yttrium iodide [R-3] | r2SCAN+rVV10 | unit cell volume (hexagonal axes, Z = 6) 1012 Å³ | volume per atom 42.17 Å³
Li2NdSi2 [P4/mmm] | DFT (PBE) | volume of the unit cell 97.50 Å³ | number of formula units Z 1 | volume per atom 19.50 Å³
NiPtS4 [P2/m] | r2SCAN+rVV10 | cell volume V (Z = 1) 111.4 Å³
Ba2Li2HfS5 [C2/m] | r2SCAN+rVV10 | unit cell volume (20 atoms) 458.9 Å³